Calculated properties

When HfZnSi2O7 (C2) is calculated with DFT (PBEsol), the volume of the conventional unit cell (Z = 2) is 252.9 Å³.
We ran HSE06 hybrid DFT on Al2In2PbSrTe8 (P422) and found that its unit cell volume is 487.4 Å³ and its number of formula units Z is 1.
When pyrite-type ZnSe2 is calculated with PBE+D3(BJ), the cell volume V (Z = 4) is 245.7 Å³.
When HgCd5S5Se (P3m1) is calculated with PET-OMAD-S (machine-learned potential), the cell volume (12 atoms) is 304.6 Å³ and the volume per atom is 25.39 Å³.